| Crystal | Symmetry | Theory | Result |
|---|---|---|---|
| Ca2GaPbN | P21/m | DFT (r2SCAN) | unit cell volume 218.7 Å³; number of formula units Z 2 |
| wurtzite CuI | P63mc | DFT (PBE) | unit cell volume (4 atoms) 113.5 Å³ |
| Al24TiB7N32 | #1 | DFT (r2SCAN) | unit cell volume 623.4 Å³; number of formula units Z 1; volume per atom 9.740 Å³ |
| MnPt | P4/mmm | LAK | unit cell volume (2 atoms) 31.08 Å³ |
| H4SnNBr3 | #146 | MACE-MPA-0 (machine-learned potential) | unit cell volume (hexagonal axes, 27 atoms) 628.9 Å³ |
| CaFeTaO5 | #15 | PBE+U | unit cell volume (Z = 4) 440.6 Å³ |
| antifluorite Mg2Pb | - | DFT-LDA | unit cell volume 306.0 Å³; number of formula units Z 4; volume per atom 25.50 Å³ |
| TiV | #129 | DFT (r2SCAN) | unit cell volume 61.04 Å³; number of atoms in the cell 4; volume per atom 15.26 Å³ |